Simulation summary

Compound, Symmetry, Method, Result
alpha-germanium selenide, -, rev-vdW-DF2, volume of the conventional unit cell (8 atoms) 188.6 Å³
PdCu2Ag6, Immm, N12, volume of the conventional unit cell (Z = 2) 282.5 Å³